compound & space group & system & functional & remark & result \\
\hline
vanadium oxide (VO$_2$) & Pnnm & fixed MnO$_2$ cell & r²SCAN & - & density of states within about 0.2 eV of the Fermi energy 0.470 states/eV per atom; spin polarization around the Fermi energy 100 %; largest single-site spin moment (m$_{max}$) 0.921 μB \\
Si$_3$Te$_4$ & R-3m & - & N12 & doubtful & density of states within about 0.2 eV of the Fermi energy 0.494 states/eV per atom \\
Ti3Pd5 & P4/mmm & +2.4% uniaxial strain along [100], other dimensions held & optB88-vdW & - & density of states within about 0.2 eV of the Fermi energy 0.711 states/eV per atom \\
Ni-Co-Ga compound Ni$_3$Co$_3$Ga$_2$ & Pmmm & - & TASK & - & density of states within about 0.2 eV of the Fermi energy 0.828 states/eV per atom; spin polarization around the Fermi energy -66.49 %; largest single-site spin moment (m$_{max}$) 1.754 μB \\
magnesium palladium antimonide (Mg$_2$Pd$_3$Sb) & P-3m1 & (0001) plane strained biaxially by +2.4% & vdW-DF & - & density of states within about 0.2 eV of the Fermi energy 0.348 states/eV per atom; avg. in-plane stress (+ = tension) 3.688 GPa \\
Rh-Cu compound RhCu$_5$ & P4/mmm & - & AM05 & - & density of states within about 0.2 eV of the Fermi energy 0.681 states/eV per atom \\
Zr-Pt-Pd-Al compound Zr$_3$PtPd$_2$Al$_3$ & P-62m & - & optB88-vdW & - & density of states within about 0.2 eV of the Fermi energy 0.674 states/eV per atom \\
InBi & P4/nmm & +2% uniaxial strain along [110], other dimensions held & LDA & doubtful: the k-mesh, or the interpolation on it, may be too coarse & density of states within about 0.2 eV of the Fermi energy 0.277 states/eV per atom; Fermi velocity averaged over the Fermi surface 5.658 10⁵ m/s \\
PdNS$_2$F$_6$ & Cmmm & - & vdW-DF-C09 & - & density of states within about 0.2 eV of the Fermi energy 0.343 states/eV per atom \\
ordered SbGaSe$_{1.5}$Te$_{1.5}$ & R3m & - & TASK & - & density of states within about 0.2 eV of the Fermi energy 0.063 states/eV per atom \\
copper zinc silicide (Cu$_2$ZnSi$_2$) & C2/m & - & WC & - & density of states within about 0.2 eV of the Fermi energy 0.294 states/eV per atom \\
Mo-Al compound Mo$_5$Al & Cmmm & fixed Nb$_5$Al cell & HISS & - & density of states within about 0.2 eV of the Fermi energy 0.688 states/eV per atom \\